First-principles data

Formula	Space group	Functional	Unit-cell volume (Z = 4) [Å³]	Volume per atom [Å³]
chromium carbide (Cr3C2)	Cmcm, orthorhombic	PBEsol	173.6	8.679